{"formula": "Cd2Ta2O7", "sg": "C2/m", "xc": "DFT-PBEsol", "formation energy [eV per atom]": -2.23}
{"formula": "Cu₄SnP₁₀", "sg": "R3m", "case": "S-for-P substitution, Wyckoff position 9b at (0.16, 0.84, 0.83)", "xc": "DD-RSH-CAM", "transition level above valence band (+1/0) [eV]": 0.97, "transition level below conduction band (+1/0) [eV]": 0.01}